AgScTe2 (P-421m)
functional: r²SCAN+rVV10
mh* (ab plane): 0.41 m_e
effective hole mass along the crystallographic c axis: 0.33 m_e

MgNiO2 (P4/mmm)
functional: r²SCAN+U
mh* (ab plane): 2.0 m_e
effective hole mass along the crystallographic c axis: 0.85 m_e